Simulation summary

r2SCAN run on LaAuIn [P-6m2] finished: magnetic moment = 0.00 μ_B/atom
PBE+U run on CsFeO2 [Cc] finished: magnetic moment = 0.00 μ_B/atom
r2SCAN+rVV10 run on ThPtSi [I41md] finished: magnetic moment = 0.00 μ_B/atom
r2SCAN run on ZrCoNi4 [F-43m] finished: magnetic moment = 0.44 μ_B/atom
r2SCAN run on ThPaPt2 [P21/m] (remark: the magnetic order is undecided) finished: magnetic moment = 0.00 μ_B/atom
r2SCAN+rVV10 run on K2GaAlTe4 [I-42m] finished: magnetic moment = 0.00 μ_B/atom
r2SCAN run on Os2BeB [P-6m2] finished: magnetic moment = 0.00 μ_B/atom
PBE run on Ruddlesden-Popper SrGd2Al2O7 finished: magnetic moment = 0.00 μ_B/atom
r2SCAN+rVV10 run on tetragonal KCuF3 [I4/mcm] finished: magnetic moment = 0.00 μ_B/atom
r2SCAN run on LiCu3Zn2 [P-62m] finished: magnetic moment = 0.00 μ_B/atom
r2SCAN+U run on NaNiO3 [P2/m] finished: magnetic moment = 0.22 μ_B/atom
r2SCAN+rVV10 run on Rb2MnSe2 [Ibam] finished: magnetic moment = 0.00 μ_B/atom
r2SCAN run on AuSb2 [Pa-3] finished: magnetic moment = 0.00 μ_B/atom
PBE0 run on LiAlS2 [Pna21] finished: magnetic moment = 0.00 μ_B/atom
r2SCAN run on Ba2AgAu [Amm2] finished: magnetic moment = 0.00 μ_B/atom
PBE run on LiMnSn2S6 [C2/m] finished: magnetic moment = 0.00 μ_B/atom
PBEsol run on Ti2Ta [P6/mmm] finished: magnetic moment = 0.00 μ_B/atom
r2SCAN+rVV10 run on RaSCl6 [R-3m] finished: magnetic moment = 0.00 μ_B/atom
r2SCAN+U run on CaCo2O4 [I41/a] finished: magnetic moment = 0.00 μ_B/atom
r2SCAN run on AlTiO3 [R32] (remark: the magnetic order is undecided) finished: magnetic moment = 0.00 μ_B/atom
r2SCAN run on AuCu3-type LuPd3 finished: magnetic moment = 0.00 μ_B/atom
r2SCAN run on RbB6H [Pm-3m] finished: magnetic moment = 0.00 μ_B/atom
PBE run on Pd9Se [Cmmm] finished: magnetic moment = 0.08 μ_B/atom
r2SCAN+rVV10 run on InGa3Se4 [Pm] finished: magnetic moment = 0.00 μ_B/atom
r2SCAN+rVV10 run on InF3 [R-3c] finished: magnetic moment = 0.00 μ_B/atom
r2SCAN run on Cs2Pt3Te2O12 [C2/m] finished: magnetic moment = 0.00 μ_B/atom
PBE run on ScSbO4 [I41md] finished: magnetic moment = 0.00 μ_B/atom
r2SCAN run on KAuP [P63/mmc] finished: magnetic moment = 0.09 μ_B/atom
r2SCAN run on Li3B2O4F [P-1] finished: magnetic moment = 0.00 μ_B/atom
PBEsol run on NiCl [Fm-3m] finished: magnetic moment = 0.49 μ_B/atom
r2SCAN run on LaAl2 [I41/amd] finished: magnetic moment = 0.00 μ_B/atom
r2SCAN run on ZrMoGe [Pnma] finished: magnetic moment = 0.00 μ_B/atom